Simulation summary

When Ce$_2$Sn$_3$As$_5$ (space group R$\bar{3}$m) is calculated with DFT-r2SCAN, the density is 6.53 g/cm³, the energy above competing phases is 53 meV/atom, the cohesive energy is 3.90 eV/atom and the states at Fermi level is 0.50 per eV per atom.
When K2Cr2NF5 (space group P4/mmm) is calculated with r²SCAN+U, the density is 3.83 g/cm³.
When Ca2Ir2Be (space group C2/c) is calculated with DFT-r2SCAN, the density is 8.22 g/cm³, the cohesive energy is 4.88 eV/atom and the states at Fermi level is 0.43 per eV per atom.
When ilmenite-type CdSnO$_3$ is calculated with r²SCAN+rVV10, the density is 7.20 g/cm³, the energy above competing phases is 7 meV/atom and the cohesive energy is 4.38 eV/atom. In experiments on CdSnO3 (perovskite type, Pnma), the density is 7.615 g/cm³ (X-ray cell volume).
We ran DFT-r2SCAN on RbBiIn$_2$O$_6$ (space group P6$_3$/m) and found that its density is 5.45 g/cm³, its energy above competing phases is 37 meV/atom and its cohesive energy is 4.01 eV/atom.
When LiV$_2$O$_4$ (space group Fd$\bar{3}$m) is calculated with r²SCAN+U, the density is 4.09 g/cm³.
We ran DFT-PBE on MoReO$_6$ (space group Fm$\bar{3}$m) and found that its density is 5.75 g/cm³, its energy above competing phases is 18 meV/atom, its cohesive energy is 5.90 eV/atom and its states at Fermi level is 0.16 per eV per atom.
When Mn$_3$GeN (space group Pm$\bar{3}$m) is calculated with DFT-r2SCAN, the density is 6.51 g/cm³, the energy above competing phases is 29 meV/atom, the cohesive energy is 4.04 eV/atom and the states at Fermi level is 0.43 per eV per atom.
We ran r²SCAN+rVV10 on AuPTe (space group P21) and found that its density is 7.84 g/cm³, its energy above competing phases is 150 meV/atom and its cohesive energy is 3.24 eV/atom.
We ran r²SCAN+rVV10 on NaSnS (space group P$\bar{3}$m1) and found that its density is 3.33 g/cm³, its energy above competing phases is 80 meV/atom and its cohesive energy is 3.34 eV/atom.
We ran DFT-r2SCAN on Pd$_3$ZnIn$_2$ (space group P4/mmm) and found that its density is 10.45 g/cm³, its energy above competing phases is 25 meV/atom, its cohesive energy is 3.65 eV/atom and its states at Fermi level is 0.33 per eV per atom.
When Ba2GaAlH9F (space group R3) is calculated with DFT-r2SCAN, the density is 3.70 g/cm³ and the cohesive energy is 3.04 eV/atom.
We ran DFT-r2SCAN on NaCu$_4$FeO$_8$ (space group F$\bar{4}$3m) and found that its density is 5.23 g/cm³, its energy above competing phases is 63 meV/atom and its cohesive energy is 4.06 eV/atom.
When HgMoTe (space group P6$_3$/mmc) is calculated with r²SCAN+rVV10, the density is 8.82 g/cm³, the energy above competing phases is 48 meV/atom, the cohesive energy is 3.20 eV/atom and the states at Fermi level is 0.43 per eV per atom.
We ran DFT-r2SCAN on GdAl3(BO3)4 (space group R32) and found that its density is 4.33 g/cm³, its energy above competing phases is -19 meV/atom and its cohesive energy is 6.75 eV/atom.
When CoIrO$_4$ (space group P$\bar{4}$2$_1$m) is calculated with DFT-PBE, the density is 8.83 g/cm³, the energy above competing phases is -29 meV/atom, the cohesive energy is 5.03 eV/atom and the states at Fermi level is 0.62 per eV per atom.
We ran LAK on Cs$_2$P$_3$ (space group Fmmm) and found that its density is 3.25 g/cm³.
When LiCuTe (space group F$\bar{4}$3m) is calculated with DFT-r2SCAN, the density is 5.48 g/cm³, the energy above competing phases is 77 meV/atom and the cohesive energy is 3.14 eV/atom.
When HgO (space group I4$_1$/acd) is calculated with r²SCAN+rVV10, the density is 10.03 g/cm³ and the cohesive energy is 2.12 eV/atom. In the lab, HgO (orthorhombic, Pnma) shows a density of 11.23 g/cm³. In the lab, HgO (rhombic, Pnma) shows a cohesive energy of 2.0619 eV per atom (0 K).
When AgAuF4 (space group C2/m) is calculated with DFT-r2SCAN, the density is 6.93 g/cm³, the energy above competing phases is 16 meV/atom and the cohesive energy is 2.91 eV/atom.
When Mg2Ge (space group I4/mcm) is calculated with DFT-PBEsol, the density is 3.277 g/cm³, the mean distance to the nearest neighbour is 2.838 Å, the lattice constant a is 6.582 Å, the lattice constant c is 5.671 Å and the mean distance from the Mg site to its 15 nearest neighbours is 3.274 Å. As measured, Mg2Ge (Fm-3m) has a density of 3.09 g/cm³ (298 K).
We ran DFT-r2SCAN on SrCaPb$_2$S$_4$ (space group P4mm) and found that its density is 5.32 g/cm³, its energy above competing phases is 22 meV/atom and its cohesive energy is 4.21 eV/atom.
We ran r²SCAN+rVV10 on NbMo$_3$Mn$_3$ (space group P$\bar{6}$m2) and found that its density is 8.94 g/cm³, its energy above competing phases is 105 meV/atom, its cohesive energy is 4.97 eV/atom and its states at Fermi level is 0.64 per eV per atom.
We ran DFT-r2SCAN on NaLaTiReO$_6$ (space group P2$_1$) and found that its density is 6.85 g/cm³, its energy above competing phases is 39 meV/atom and its cohesive energy is 6.20 eV/atom.